Computed values

MnO₂ (Pnnm, No. 58) by SevenNet-0+D3(BJ) (machine-learned potential) (remark: not the ground state; doubtful) → cell volume V 57.61 Å³, number of formula units Z 2
Cr4NbN5 (Immm) by PBEsol → cell volume V 179.8 Å³, number of formula units Z 2
Tl₂LaNaI₆ (R3, No. 146) by vdW-DF-C09 (remark: doubtful: it relaxed to a cell whose proportions differ from the given one's by over 8%) → cell volume V (hexagonal axes, Z = 3) 1238 Å³, volume per atom 41.26 Å³
LiLaTiO4 (P4/nmm) by PBE → cell volume V 175.2 Å³, number of atoms in the cell 14
calomel (HgCl) by r²SCAN+rVV10 → cell volume V (8 atoms) 215.6 Å³, volume per atom 26.95 Å³
CoIr2Se4 (Fd-3m) by r²SCAN+rVV10 → cell volume V (Z = 8) 1104 Å³, volume per atom 19.71 Å³
Hg₄TeSe₃ (Pmm2, No. 25) by HSE06+D3 → cell volume V (8 atoms) 235.7 Å³, volume per atom 29.46 Å³
PbNiTeO₆ (P312, No. 149) by PBEsol → cell volume V (Z = 1) 117.7 Å³
InSbO₄ (F4̄3m, No. 216) by MS-PBEl → cell volume V (24 atoms) 723.4 Å³
Cd₂YPO₆ (R3̄, No. 148) by r2SCAN → cell volume V (hexagonal axes, 30 atoms) 336.1 Å³
TiCuSi (Pnma) by r2SCAN → cell volume V (Z = 4) 163.1 Å³
NbLaBa₂O₆ (R3̄, No. 148) by WC → cell volume V (hexagonal axes) 479.2 Å³, number of formula units Z 3
In5P3As2 (R3m) by PET-OMat-S (machine-learned potential) → cell volume V (hexagonal axes) 831.2 Å³, number of atoms in the cell 30, volume per atom 27.71 Å³
ZrNb2Te6 (C2/m) by rev-vdW-DF2 → cell volume V (18 atoms) 488.5 Å³, volume per atom 27.14 Å³
NbTiO₄ (I4̄m2, No. 119) by MACE-MPA-0 (machine-learned potential) → cell volume V 150.1 Å³, number of atoms in the cell 12, volume per atom 12.50 Å³
Cu₄AgLa (F4̄3m, No. 216) by HSE06 → cell volume V (Z = 4) 395.3 Å³, volume per atom 16.47 Å³
SnCaLi₂GeTe₄ (Cm, No. 8) by r²SCANh → cell volume V (Z = 2) 511.6 Å³, volume per atom 28.42 Å³
Sc₄AsP₂Te (Cmmm, No. 65) by PBEsol → cell volume V (Z = 2) 320.8 Å³
AgErSi (P6̄2m, No. 189) by r2SCAN → cell volume V 175.5 Å³, number of atoms in the cell 9
B1 HfN by PBE → cell volume V (8 atoms) 92.63 Å³, volume per atom 11.58 Å³
Ir₂Ti₂SiGe (Pmn2₁, No. 31) by HSE12 → cell volume V (12 atoms) 175.3 Å³
YPtPO (P4/nmm) by PBEsol → cell volume V (Z = 2) 125.5 Å³
Mo₂Gd₂O₇ (I4₁/a, No. 88) by r²SCAN+U → cell volume V 559.2 Å³, number of atoms in the cell 44
Mg₂Ge₂PAs₃ (P1, No. 1) by HSE06 → cell volume V 191.3 Å³, number of formula units Z 1, volume per atom 23.92 Å³
SnZrHfGeO₈ (Pm, No. 6) by PBEsol → cell volume V 140.2 Å³, number of formula units Z 1
LiICl₄ (P1̄, No. 2) by r²SCAN+D4 → cell volume V (6 atoms) 151.4 Å³
Cs₂W₃O₁₂Te (P6₃, No. 173) by rev-vdW-DF2 → cell volume V (36 atoms) 582.1 Å³
TiSiC₂ (P6₃mc, No. 186) by PET-OMat-S+D3(BJ) (machine-learned potential) → cell volume V 92.91 Å³, number of atoms in the cell 8
UZnCaO₅ (P2₁/m, No. 11) by r2SCAN → cell volume V (Z = 8) 798.1 Å³, volume per atom 12.47 Å³
NaPS3 (Immm) by vdW-DF3-opt2 → cell volume V (Z = 4) 470.5 Å³
CrFe₃O₆ (Pc, No. 7) by HSE06 → cell volume V 198.6 Å³, number of atoms in the cell 20
Mo₂YLaB₂N₂ (P4mm, No. 99) by r2SCAN → cell volume V 111.4 Å³, number of atoms in the cell 8